We ran DFT-PBEsol on AlW₂Ti in P4/mmm and found that its lowest optical phonon at the zone centre (negative if imaginary) is 130.1 cm⁻¹, its resistivity from phonons at 300 K (in the basal plane) is 38.48 μΩ cm, its resistivity from phonons at 300 K (along c) is 8.450 μΩ cm, its electron-phonon coupling constant λ is 0.395 and its electrons' mean free path at 300 K is 5.602 nm.

When ZnMg₃O₄ in Pm3̄m ((001) in-plane biaxial strain of +1.6%) is calculated with DFT-PBE, the lowest optical phonon at the zone centre (negative if imaginary) is 165.4 cm⁻¹ and the mean electronic relative permittivity is 3.767.